Computed values

Sc3Pt7Si4 (space group C2/m) by r2SCAN meta-GGA → electrons per atom (filled shells, Sc 3d) 1.8, band centre from the Fermi level (filled shells, Sc 3d) -2.71 eV, electrons per atom (filled shells, Pt 5d) 9.0, band centre from the Fermi level (filled shells, Pt 5d) -4.30 eV, electrons per atom (filled shells, Si 3p) 3.0, band centre from the Fermi level (filled shells, Si 3p) -4.65 eV